orthorhombic PNF2 (Cmc21) was studied in r2SCAN+D3(BJ), where its conventional cell volume equals 214.7 Å³, its number of atoms in the cell equals 16 and its volume per atom equals 13.42 Å³.

Within HSE, monoclinic Sc7ZrV7O29(CO3) (Cm) is found to have a conventional cell volume of 1115 Å³ and a number of atoms in the cell of 96.

orthorhombic BaCuSnSb (Cmcm) was studied in HSE, where its conventional cell volume equals 444.3 Å³ and its number of atoms in the cell equals 16.

Within GGA-PBE, cubic Y4FeGa12 (Im-3m) is found to have a conventional cell volume (Z = 2) of 637.5 Å³.

Within r²SCAN, hexagonal Ti2WB2C2 (P-6m2) is found to have a conventional cell volume (7 atoms) of 66.50 Å³.

Within GGA-PBE, hexagonal Ge3Si2O10 (P-6) is found to have a conventional cell volume of 333.2 Å³ and a number of formula units Z of 1.

GaSi2P (I-42d) was studied in GGA-PBEsol, where its conventional cell volume (16 atoms) equals 318.1 Å³ and its volume per atom equals 19.88 Å³.

Within r²SCAN, rhombohedral HfTaC2 (R-3m) is found to have a conventional cell volume (hexagonal axes, Z = 6) of 282.0 Å³.